DFT results

formula	space group	method	unit cell volume (hexagonal axes) [Å³]	number of formula units Z	volume per atom [Å³]
Cl8F3Mn2Na7	R-3m, no. 166	r²SCAN	1222	3	20.37